First-principles data

potassium orthotungstate (K2WO4) in C2/m, electrons as charge carriers; r²SCAN with spin–orbit coupling; largest ratio of power factor to scattering time at room temperature: 3.2 ×10¹⁰ W/(m K² s); largest ratio of power factor to scattering time at 600 K: 8.3 ×10¹⁰ W/(m K² s); largest ratio of power factor to scattering time at 900 K: 13 ×10¹⁰ W/(m K² s)
rhombohedral BaCeO3 in R-3c, holes; r²SCAN with spin–orbit coupling; peak τ-scaled power factor σS²/τ at room temperature under the constraint abs(S) ≥ 100 μV K⁻¹: 10 ×10¹⁰ W/(m K² s)